tetragonal Ca2LaSiP (space group P4mm, no. 99) / PBEsol+D3(BJ) / volume of the unit cell (5 atoms): 149.9 Å³ / volume per atom: 29.98 Å³
GaSc2BN4 (space group P3m1) / PET-OMat-S (machine-learned potential) / unit cell volume: 95.63 Å³ / number of atoms in the cell: 8 / volume per atom: 11.95 Å³
MoPt6In (space group P4/mmm) / r2SCAN meta-GGA / unit cell volume: 126.1 Å³ / number of atoms in the cell: 8
monoclinic K2CuGaF6 (space group C2/m, no. 12) / PBEsol+D3(BJ) / unit cell volume (Z = 2): 350.4 Å³
orthorhombic CsNaMnO3 (space group Cmcm, no. 63) / PBE+U / volume of the unit cell: 379.9 Å³ / number of formula units Z: 4
tetragonal NbPd2Al (space group P4/mmm, no. 123) / AM05 / unit cell volume: 59.24 Å³ / number of atoms in the cell: 4
η2-AlCu (space group C2/m) / GGA-PBEsol / volume of the unit cell: 271.4 Å³ / number of atoms in the cell: 20
tetragonal LiTi2Al5 (space group P4/mmm, no. 123) / GGA-PBE / unit cell volume: 125.1 Å³ / number of atoms in the cell: 8
In3Te4 (space group R-3m) / r2SCAN+rVV10 / unit cell volume (hexagonal axes): 650.6 Å³ / number of formula units Z: 3
orthorhombic OsAl2 (space group Fddd, no. 70) / HSEsol / volume of the unit cell (24 atoms): 325.2 Å³
hexagonal tungstia (WO3) (space group P6322, no. 182) / GGA-PBEsol / unit cell volume (8 atoms): 95.48 Å³
Li3GaTe4 (space group I-42m) / GGA-PBEsol (remark: doubtful: two programs disagree under PBEsol) / conventional cell volume (Z = 2): 447.0 Å³
K2CuCl4 (space group P4/mmm) / PET-OMat-S+D3(BJ) (machine-learned potential) (remark: not the ground state) / cell volume V: 198.6 Å³ / number of formula units Z: 1 / volume per atom: 28.37 Å³
monoclinic iron monogermanide / r2SCAN meta-GGA / conventional cell volume (Z = 8): 226.9 Å³ / volume per atom: 14.18 Å³
orthorhombic SnGe2TiO8 (space group Cmm2, no. 35) / GGA-PBEsol / cell volume: 248.5 Å³ / number of atoms in the cell: 24
monoclinic Zr2InS4 (space group P2/m, no. 10) / HSE06 hybrid DFT / volume of the unit cell (Z = 1): 180.2 Å³
tetragonal La2ScLuO6 (space group P4/mmm, no. 123) / GGA-PBE / volume of the unit cell (Z = 1): 143.2 Å³
triclinic Pt3P4 (space group P-1, no. 2) / r2SCAN+rVV10 / conventional cell volume: 1216 Å³ / number of atoms in the cell: 77 / volume per atom: 15.79 Å³
orthorhombic SrMgO2 (space group Pnma, no. 62) / HSE06 hybrid DFT / volume of the conventional unit cell: 221.1 Å³ / number of formula units Z: 4
hexagonal HfMoCN (space group P-6, no. 174) / MACE-MPA-0 (machine-learned potential) / unit-cell volume: 142.7 Å³ / number of atoms in the cell: 12
Ag4Ga5Al (space group P4/mmm) / GGA-PBEsol / cell volume V (10 atoms): 166.2 Å³
tetragonal LaScCo4Ni2C2 (space group I4/mmm, no. 139) / PET-OMat-S (machine-learned potential) / unit cell volume (20 atoms): 241.1 Å³
trigonal Mn3Cu4Au2Al3 (space group P-3m1, no. 164) / r2SCAN meta-GGA / unit cell volume (12 atoms): 168.8 Å³
V4Al (space group I4/mmm) / r2SCAN meta-GGA / unit-cell volume (40 atoms): 564.4 Å³ / volume per atom: 14.11 Å³
trigonal VWMn4 (space group P-3m1, no. 164) / r2SCAN meta-GGA / unit cell volume (Z = 2): 142.1 Å³ / volume per atom: 11.84 Å³
rhombohedral Te2As2Se (space group R-3m, no. 166) / PET-MAD-S 1.6+D3(BJ) (machine-learned potential) / cell volume V (hexagonal axes): 399.0 Å³ / number of formula units Z: 3
rhombohedral BaSrSe2O6 (space group R-3, no. 148) / r2SCAN+D3(BJ) / volume of the unit cell (hexagonal axes): 530.2 Å³ / number of formula units Z: 3 / volume per atom: 17.67 Å³
hexagonal Zr2AlN (space group P63/mmc, no. 194) / r2SCAN meta-GGA / unit-cell volume: 131.3 Å³ / number of formula units Z: 2 / volume per atom: 16.41 Å³
orthorhombic Nb15Co (space group Cmmm, no. 65) / GGA-PBEsol / unit-cell volume (32 atoms): 544.7 Å³
cubic ZrGeSi4N8 (space group F-43m, no. 216) / GFN1-xTB (tight binding) / unit cell volume: 547.0 Å³ / number of atoms in the cell: 56 / volume per atom: 9.768 Å³
NiSn2 (space group Fm-3m) / SCAN / unit cell volume (12 atoms): 238.2 Å³ / volume per atom: 19.85 Å³
monoclinic Al3Te2Se2 (space group C2/m, no. 12) / WC / unit cell volume (14 atoms): 329.0 Å³